First-principles data

tin sulfide (Sn5S6) (C2/m, #12) / r2SCAN+rVV10 / volume of the conventional unit cell (22 atoms): 570.0 Å³
Rh-Al-In compound RhAl2In (I-4m2, #119) / DFT (PBEsol) / volume of the conventional unit cell: 127.4 Å³ / number of atoms in the cell: 8
strontium manganese oxide (SrMnO3) (P63/mmc, #194) / r2SCAN meta-GGA / volume of the conventional unit cell: 122.4 Å³ / number of atoms in the cell: 10
Cd2SnSiP4 (I-4) / r2SCAN+rVV10 / volume of the conventional unit cell (16 atoms): 369.1 Å³